Fr2LiAmBr6 [Fm-3m]
functional: r²SCAN+rVV10
electron effective mass for density of states calculations: 2.7 m0
CB effective density of states at 300 K: 1.1e+20 cm^-3
energy separation to the next conduction band of the same spin: 3.52 eV
absolute energy difference between the majority- and minority-spin conduction band edges: 2.68 eV
mh*: 3.4 m0
hole DOS effective mass: 6.4 m0